formula & space group & theory & remark & result \\
\hline
cubic aluminum trifluoride & Pm-3m & BLYP & - & unit cell volume (4 atoms) 49.96 Å³; volume per atom 12.49 Å³ \\
orthorhombic cesium potassium silver oxide (CsKAg$_{2}$O$_{2}$) & Immm & MACE-MPA-0 (machine-learned potential) & - & conventional cell volume 625.9 Å³; number of formula units Z 4 \\
orthorhombic intermetallic Mg$_{3}$Ga & Cmcm & PET-OMat-S (machine-learned potential) & - & volume of the unit cell 337.0 Å³; number of formula units Z 4 \\
rhombohedral SbScO$_{3}$ & R3m & DFT-HSE06 & - & conventional cell volume (hexagonal axes) 223.1 Å³; number of atoms in the cell 15; volume per atom 14.87 Å³ \\
monoclinic scandium indium gallium nitride (Sc$_{4}$InGaN$_{6}$) & C2/m & DFT-PBE & - & volume of the conventional unit cell 276.3 Å³; number of formula units Z 2; volume per atom 11.51 Å³ \\
LaHfO2(AsO4) & P-1 & r²SCAN+rVV10 & - & volume of the unit cell 239.9 Å³; number of formula units Z 2 \\
tetragonal gallium chromium molybdenum telluride (GaCrMoTe$_{4}$) & P4/nmm & r²SCAN+rVV10 & - & unit-cell volume 398.0 Å³; number of formula units Z 2; volume per atom 28.43 Å³ \\
hexagonal potassium cadmium fluoride (K$_{5}$Cd$_{3}$F$_{12}$) & P-62m & DFT-r2SCAN & - & unit cell volume 340.6 Å³; number of atoms in the cell 20; volume per atom 17.03 Å³ \\
tetragonal platinum(IV) fluoride & I4$_{1}$md & DFT-HSE06 & doubtful: two programs disagree under PBEsol & cell volume (Z = 4) 266.9 Å³ \\
t-hafnium dioxide & - & PET-OMat-S (machine-learned potential) & - & unit cell volume (Z = 2) 67.49 Å³ \\
rhombohedral intermetallic Lu$_{2}$IrNi$_{3}$ & R-3m & DFT-HSE06 & - & unit cell volume (hexagonal axes, 18 atoms) 274.4 Å³ \\
cubic Ga$_{3}$BN$_{4}$ & P-43m & r²SCAN+D3(BJ) & - & volume of the unit cell 79.56 Å³; number of formula units Z 1 \\
cubic CeMg$_{16}$Si$_{7}$O$_{32}$ & P-43m & r²SCAN0 & - & cell volume V (56 atoms) 535.4 Å³ \\
HgSe & P3221 & PET-MAD-S 1.6 (machine-learned potential) & - & conventional cell volume 168.0 Å³; number of atoms in the cell 6; volume per atom 27.99 Å³ \\
MoGeAs & P3212 & BEEF-vdW & - & unit cell volume 144.7 Å³; number of formula units Z 3; volume per atom 16.08 Å³ \\
trigonal Al$_{3}$PSb$_{2}$ & P3m1 & PET-OMat-S+D3(BJ) (machine-learned potential) & - & conventional cell volume 311.6 Å³; number of atoms in the cell 12; volume per atom 25.97 Å³ \\